Simulation summary

GeSi3 [P3m1]; r²SCAN; volume of the conventional unit cell: 82.85 Å³; number of formula units Z: 1
CaSO4 [I-42m]; PBE; volume of the conventional unit cell: 157.0 Å³; number of formula units Z: 2; volume per atom: 13.08 Å³
Co2CuAl4 [I4/mmm]; LDA; volume of the conventional unit cell (14 atoms): 182.4 Å³
theta-TaN; PBEsol; volume of the conventional unit cell (Z = 1): 21.25 Å³; volume per atom: 10.62 Å³
Si2CGe [P3m1]; PET-OMat-S (machine-learned potential); volume of the conventional unit cell: 61.15 Å³; number of formula units Z: 1
ilmenite NiTiO3 [R-3]; PET-OMat-S (machine-learned potential); volume of the conventional unit cell (hexagonal axes): 311.2 Å³; number of formula units Z: 6
Sr2MgTeO6 [C2/m]; HSE06; volume of the conventional unit cell: 248.2 Å³; number of atoms in the cell: 20; volume per atom: 12.41 Å³
Ni7Au [P4/mmm]; SevenNet-l3i5 (machine-learned potential); volume of the conventional unit cell (Z = 1): 93.87 Å³
IrTe6Br3 [R-3c]; r²SCAN+D4; volume of the conventional unit cell (hexagonal axes): 1882 Å³; number of atoms in the cell: 60
Zr3Ti3MgSe2 [P-62m]; PBEsol; volume of the conventional unit cell: 161.0 Å³; number of formula units Z: 1
AlNbO4 [I41md]; r²SCAN; volume of the conventional unit cell: 247.5 Å³; number of formula units Z: 4
CaMgGe3 [Pmn2_1]; PET-MAD-S 1.6 (machine-learned potential); volume of the conventional unit cell (10 atoms): 246.1 Å³; volume per atom: 24.61 Å³
chalcopyrite AgAlTe2; PBE; volume of the conventional unit cell: 502.6 Å³; number of formula units Z: 4; volume per atom: 31.41 Å³
CuPt-type In0.5Ga0.5P; MS2; volume of the conventional unit cell (hexagonal axes): 277.4 Å³; number of atoms in the cell: 12; volume per atom: 23.12 Å³
Zr2CrAu [P4/mmm]; MACE-MPA-0 (machine-learned potential); volume of the conventional unit cell: 74.54 Å³; number of formula units Z: 1
Zr4Rh4AsP3 [P-43m]; PBEsol; volume of the conventional unit cell: 210.4 Å³; number of formula units Z: 1; volume per atom: 17.53 Å³